DFT results

Co3Ge [Pm-3m, No. 221] by r²SCAN + spin-orbit coupling → orbital magnetic moment of cobalt with spins along the a axis 0.062 μ_B